Calculated properties

r2SCAN run on Heusler Ag2InLi (space group Fm-3m) finished: average interband ε₂ between 800 and 2500 nm = 13
r²SCAN with HSE06 band edges run on rhombohedral As3Hf2NaO12 (space group R-3c), O monovacancy, 36f position, fractional coordinates 0.01, 0.19, 0.19, synthesis conditions most favouring the defect (remark: further charges may be stable) finished: formation energy in the +2 charge state with the Fermi level at the valence band maximum = -2.79 eV, formation energy in the +1 charge state with the Fermi level at the valence band maximum = -0.63 eV, formation energy in the 0 charge state with the Fermi level at the valence band maximum = 0.98 eV
r2SCAN run on orthorhombic AsC2Sc4 (space group Cmcm) finished: closest Sc–C contact distance = 2.24 angstrom, closest Sc–As contact distance = 2.67 angstrom
r²SCAN+rVV10 run on 75SiO2·25Y2O3 glass (remark: a learned potential made the glass; this method failed its lab check; its conductivities tend to be low) finished: kAF (T = 300 K) = 0.730 W m-1 K-1, thermal diffusivity (300 K) = 0.356 mm²/s
r2SCAN run on BaSrHf2O6 (space group Fm-3m) finished: ρ = 7.88 g/cc, cohesive energy (E_coh) = 6.99 eV per atom
HSE06 run on triclinic ordered CaZr0.5Ti0.5GeO5 (space group P-1) finished: net magnetic moment μ = 0.0 Bohr magnetons per atom
r²SCAN+rVV10 run on tetragonal ClPrTe (space group P4/nmm), at 300 kelvin finished: intragranular κ_lat along the a axis (grain size 100 nm) = 4.0 W m-1 K-1, intragrain lattice thermal conductivity along b for a grain size of 100 nm = 4.0 W m-1 K-1, intragrain lattice thermal conductivity along c for a grain size of 100 nm = 2.7 W m-1 K-1
TM run on trigonal At3KNa2 (space group P-3m1) finished: hole conductivity effective mass (directional harmonic mean) = 0.716 m_0
r²SCAN+U shifted to the HSE06 gap run on BaV4O9 (space group P2/c) finished: principal refractive index at 589 nm (axis inclined 43° to c) = 2.15, n (E ∥ b, λ = 589 nm) = 2.45, n(589 nm) at 21° from the a axis = 2.46
r2SCAN run on cubic Rh-Pt-Zn-Al compound RhPtZnAl (space group F-43m) finished: R at λ = 450 nm = 42 %, R at λ = 550 nm = 45 %, R at λ = 633 nm = 52 %, R at λ = 650 nm = 52 %
r2SCAN run on orthorhombic Ca-Y-Ag compound CaYAg4 (space group Cmmm) finished: plasma frequency ωp = 4.65 eV, √⟨v_F²⟩ = 6.14 ×10⁵ m/s, product of electrical resistivity ρ and carrier mean free path λ = 15.1 ×10⁻¹⁶ Ω m², lowest plasma frequency ωp = 4.53 eV, maximum Drude plasma frequency = 4.80 eV, best-axis ρλ = 14.6 ×10⁻¹⁶ Ω m²
r2SCAN run on tetragonal F4LiLu(112) slab finished: surface ionization energy = 8.7 eV
PBEsol+DMFT run on tetragonal Cr-Cu compound CrCu3 (space group I4/mmm) finished: long-time d-shell moment in the paramagnet (maximum over sites) = 4.070 μB, max. instantaneous d moment = 4.194 μB
PBEsol run on tetragonal AsCaFZn (space group P4/nmm) finished: heat of formation = -1.9 eV per atom
r²SCAN+rVV10 and r²SCAN run on BiSb3Se6 (space group P21/m) finished: strongest infrared line wavenumber = 82 cm^-1, absolute infrared intensity of the most intense band = 1749 km/mol, summed IR intensity ΣI_IR = 5015 km/mol, highest infrared-active longitudinal optical mode frequency = 215 cm^-1
r2SCAN run on CsRb(BH4)2 (space group P-3m1) finished: heat of formation = -0.5 eV per atom
r²SCAN with HSE06 band edges run on orthorhombic magnesium molybdenum nitride Mg3MoN4 (space group Pmn21), Mg self-interstitial (remark: further charges may be stable) finished: no-phonon line energy for hole trapping by the defect in charge state +1 = 3.07 eV, mean phonon energy ħω for hole capture at q = +1 = 78 meV, peak photon energy emitted if hole capture by the +1 charge state is radiative = 2.48 eV
r2SCAN run on tetragonal Ba2BiGe3Pt4 (space group P-4m2) finished: closest Pt–Ge contact distance = 2.52 angstrom, closest Pt–Bi contact distance = 2.75 angstrom, closest Ba–Pt contact distance = 3.40 angstrom
r2SCAN run on orthorhombic Sr-Pt-Au compound SrPt5Au7 (space group Imm2) finished: L* = 79, redness (a*) = 1, CIE b* = 5, metric chroma C*ab = 5
r²SCAN+rVV10 run on triclinic C18H16Cl2N2O10 (space group P-1) finished: theoretical Eg (direct) = 1.66 eV
r²SCAN+rVV10 run on Si30B42N19O9 glass (density 2.638 g/cm³) (remark: a learned potential made the glass) finished: system pressure = 1.6 GPa
r²SCAN+rVV10 run on Hf0.55Al0.45O0.71N0.71 glass (remark: a learned potential made the glass; this method failed its lab check; its conductivities tend to be low) finished: kAF (T = 300 K) = 0.790 W m-1 K-1, thermal diffusivity (300 K) = 0.327 mm²/s
Boltzmann equation in r²SCAN, with Ga's mass set to 27 run on tetragonal ordered Ga0.5Al0.5Sb (space group P-4m2), temperature: 300, mass of: Ga, mass: 27.0 finished: r2SCAN Boltzmann-transport lattice thermal conductivity κ_lat at 300 K, averaged over x, y and z, with the mass of one element artificially changed = 48.79 W m-1 K-1, lattice thermal conductivity along the most conductive direction at 300 K (BTE, r2SCAN, atomic mass of one element changed) = 49.71 W m-1 K-1, minimum over directions of the lattice thermal conductivity κl at 300 K from r2SCAN Boltzmann transport with mass substitution on one element = 46.95 W m-1 K-1, ratio of κph along the most conductive direction to that along the least conductive at 300 K with one element assigned a different mass (Boltzmann transport, r²SCAN meta-GGA) = 1.06, r2SCAN BTE isotope-pure κph at T = 300 K, averaged over directions, with one element assigned a different mass = 50.87 W m-1 K-1, average frequency-normalised phonon broadening at 300 K from Boltzmann transport in r2SCAN with a modified mass for one element = 0.21 %
r²SCAN+U run on monoclinic Cl2Cr3F6K2 (space group P21/c) finished: elastic stiffness constant C44 = 22.0 GPa, elastic stiffness constant C55 = 23.9 GPa, elastic stiffness constant C66 = 19.9 GPa, elastic stiffness constant C15 = -5.0 GPa, elastic stiffness constant C25 = -3.8 GPa, elastic stiffness constant C35 = -19.8 GPa
r²SCAN+rVV10 with HSE06 band edges run on KNaTe (space group Pnma), Te vacancy (remark: further charges may be stable) finished: (+2/+1) CTL above the VBM = 1.06 eV, (+2/+1) CTL below the CBM = 1.84 eV, (+1/0) CTL above the VBM = 2.10 eV, (+1/0) CTL below the CBM = 0.80 eV
r²SCAN shifted to the HSE06 gap run on trigonal ordered Ba1.5Sr0.5BeO3 (space group P-3m1) finished: ordinary refractive index at 589 nm = 1.84, RI at 589 nm (along c) = 1.90
r2SCAN run on tetragonal strontium palladium silicide SrPd2Si2(001) slab (space group I4/mmm), outermost layer half a plane of Sr, subsurface Si finished: surface formation energy = 1.1 J m-2
r2SCAN run on RuAuBe2 (space group Fm-3m) finished: theoretical band-gap energy = 0.0 eV
r2SCAN run on tetragonal Sc-Ta-Ru compound Sc3TaRu4 (space group I4/mmm) finished: bulk modulus B = 183 GPa
r2SCAN run on low quartz (O2Si), P-on-Si substitution finished: metastable (+1/0) CTL above the VBM = 5.41 eV, metastable (0/-1) CTL above the VBM = 4.83 eV
r²SCAN and r²SCAN+rVV10 run on orthorhombic CH3LiO3 (space group Pna21) finished: largest component of the Pockels tensor = 1.84 pm/V, maximum n³r = 5.95 pm/V, maximum electro-optic figure of merit n³r/ε (ε along the field) = 1.61 pm/V
r2SCAN run on tetragonal Ni-Pt-Au compound NiPt4Au (space group P4/mmm) finished: average interband ε₂ between 800 and 2500 nm = 57